Simulation summary

r2SCAN+D3(BJ) gives As substituting for Se (next to 3 Hf) in Hf2PtS4Se2 (P3m1) (7.14% As) (remark: doubtful: the k-mesh, or the interpolation on it, may be too coarse) a mean distance from the doped site to its 3 nearest neighbours of 2.630 Å.